| compound | space group | theory | ε1 at 633 nm | optical dielectric constant (imaginary part, 633 nm) |
|---|---|---|---|---|
| rhombohedral Zn3Ni4Mn | R-3m | r2SCAN meta-GGA | -4.7 | 16 |
| orthorhombic ZnAu6Ag5 | Cmmm | r2SCAN meta-GGA | -16 | 3.2 |
| Hg | Cmmm | r2SCAN meta-GGA | 12 | 14 |
| TiPd2Cu | I4/mmm | r2SCAN meta-GGA | 1.5 | 28 |
| Sr8Ag | I4/mmm | r2SCAN meta-GGA | -8.2 | 5.2 |
| tetragonal AgPtCa4 | P4/mmm | r2SCAN meta-GGA | -14 | 13 |
| hexagonal Y10Ge3Si3 | P-62m | r2SCAN meta-GGA | 5.1 | 17 |
| Ba2AuGe | Cmcm | r2SCAN meta-GGA | 0.45 | 8.7 |